- Sr5CaPb3 in P4/nmm: HSE06 computed lowest direct bandgap 0.84 eV
- PbSbO2Cl in Cmcm: r2SCAN computed lowest direct bandgap 2.36 eV
- Cs2Li5Zn2Cl11 in R3: r2SCAN computed lowest direct bandgap 5.30 eV
- tetragonal MgRu₂O₆ in No. 136: r2SCAN computed lowest direct bandgap 0.35 eV
- tetragonal Rb₂PdI₆ in No. 139: HSE06 computed lowest direct bandgap 1.18 eV
- Sr3As11P3 in P1: HSE06 computed lowest direct bandgap 1.55 eV
- monoclinic KTl₂AsCl₆ in No. 12: HSE06 computed lowest direct bandgap 3.59 eV
- orthorhombic perovskite NaMgH₃: HSE06 computed lowest direct bandgap 4.53 eV